Simulation summary

SrCu2S2 (space group C2/m) by r²SCAN -> unit cell volume (10 atoms) 234.3 Å³
W3AlC2 (space group P6_3/mmc) by GGA-PBE -> unit cell volume (12 atoms) 150.2 Å³
paramelaconite (Cu4O3) by r²SCAN+D4 -> unit cell volume (Z = 4) 327.9 Å³, volume per atom 11.71 Å³
Sc2Cu2Al2InSn (space group Cmmm) by HSE -> unit cell volume (Z = 2) 288.9 Å³